DFT results

compound, space group, system, functional, mean electron effective mass [m_e]
orthorhombic HfO₃, Cmcm, biaxially strained by +0.5% in the (010) plane, MS0, 0.94
tetragonal AcAgOSe, P4/nmm, -, WC, 0.16
Cs2MgSiTe4, I-42m, -, rMS-RPBEl, 0.67
rhombohedral Ba₃Ta₂O₈, R3̄m, -, DFT (r2SCAN), 0.44
rhombohedral MgCdZn₂O₄, R3m, -, DFT (r2SCAN), 0.22
SrMoAsO6, P312, -, r2SCAN+U, 6.10
C13H9FO3, P-1, -, r2SCAN+rVV10, 5.70
orthorhombic BaLaAuSe₃, Cmcm, -, r2SCAN+rVV10, 0.89
hexagonal LaSeF, P6₃mc, -, DFT (r2SCAN), 1.59
rhombohedral Cs₃GaU₃S₈, R3̄m, -, r2SCAN+rVV10, 7.10
TiSi5C6, P3m1, -, vdW-DF-cx, 1.31
monoclinic Rb₃Y₂NpTe₆, C2/m, -, r2SCAN+rVV10, 0.52